compound  symmetry  method  result
Pb2ZnS2Te  I4mm  PET-OMAD-S (machine-learned potential)  cell volume V (Z = 2) 329.6 Å³
SnGeN2  Ima2  MACE-MPA-0 (machine-learned potential)  unit cell volume 229.2 Å³; number of atoms in the cell 16
PbY2ThTe6  C2/m, no. 12  r²SCAN+rVV10  unit cell volume 1456 Å³; number of atoms in the cell 40
Ca3Ni2In3  C2/m, no. 12  r²SCAN  volume of the conventional unit cell (Z = 2) 378.9 Å³
TaOs3  Pm-3m, no. 221  r²SCAN  volume of the unit cell 59.60 Å³; number of atoms in the cell 4
Li2CaSiO4  I-42m, no. 121  r²SCAN  volume of the unit cell (16 atoms) 163.4 Å³; volume per atom 10.21 Å³
GeSi2N4  Pm  PET-OMat-S (machine-learned potential)  cell volume V 157.8 Å³; number of atoms in the cell 14
InBr  Cmcm, no. 63  r²SCAN  unit cell volume (Z = 4) 260.3 Å³; volume per atom 32.54 Å³
Hf3N2  R3m, no. 160  PBE  unit-cell volume (hexagonal axes) 210.8 Å³; number of atoms in the cell 15
SrLi2Ni  Cmcm  PBEsol  volume of the conventional unit cell 344.2 Å³; number of atoms in the cell 16
Cr2F5  P-1  PBE  unit cell volume 203.4 Å³; number of atoms in the cell 14
Y4Rh3Cu  P4/mmm, no. 123  r²SCAN  cell volume V (8 atoms) 161.2 Å³
Cu2InGaSe4  I-4, no. 82  PBEsol  cell volume (16 atoms) 366.3 Å³; volume per atom 22.89 Å³
NaCN  Pnma, no. 62  r²SCAN+D4  unit cell volume (Z = 4) 312.6 Å³
Mo5NiP2  I4/mcm, no. 140  r²SCAN+rVV10  unit cell volume (Z = 4) 441.9 Å³
Sn4S5  I4/m  r²SCAN  cell volume V 440.6 Å³; number of formula units Z 2; volume per atom 24.48 Å³
La2P  I4/mmm  PBEsol  unit cell volume 312.4 Å³; number of formula units Z 4
K2TaBiO6  Fm-3m, no. 225  SevenNet-l3i5+D3(BJ) (machine-learned potential)  cell volume V 551.9 Å³; number of atoms in the cell 40
La3ScGe3  P-6m2, no. 187  r²SCAN  unit cell volume 202.6 Å³; number of atoms in the cell 7; volume per atom 28.95 Å³
Al2PAs  R-3m  PBEsol  unit cell volume (hexagonal axes, 24 atoms) 535.9 Å³; volume per atom 22.33 Å³
Y4FeRuNi2  I4/mmm, no. 139  PET-OMat-S (machine-learned potential)  cell volume (16 atoms) 307.7 Å³
BiRhS  P2_13, no. 198  r²SCAN+rVV10  volume of the conventional unit cell 233.4 Å³; number of formula units Z 4
alpha-MgH2  P4_2/mnm, no. 136  PBEsol+D3(BJ)  unit cell volume 57.87 Å³; number of formula units Z 2
HgBiAs  P3m1, no. 156  rMS-RPBEl  cell volume V 84.52 Å³; number of atoms in the cell 3
Sr2WO5  C2/c, no. 15  r²SCAN  volume of the conventional unit cell 468.8 Å³; number of atoms in the cell 32; volume per atom 14.65 Å³
GeSc2Te4  R-3m, no. 166  rVV10  unit-cell volume (hexagonal axes) 632.4 Å³; number of atoms in the cell 21
Ir3PtNi2  P3m1, no. 156  LDA  cell volume (Z = 1) 77.99 Å³
ZnZrO3  Pnma, no. 62  rigid-ion Morse (force field)  volume of the conventional unit cell 230.5 Å³; number of formula units Z 4
1T-VS2  -  r²SCAN+rVV10  unit-cell volume (3 atoms) 52.80 Å³
AgCuSb  F-43m, no. 216  r²SCAN-L  conventional cell volume (Z = 4) 238.5 Å³
anticotunnite Li2O  -  PBEsol  unit cell volume (Z = 4) 91.42 Å³
K2AgP  Cmcm, no. 63  LDA  unit-cell volume 412.0 Å³; number of atoms in the cell 16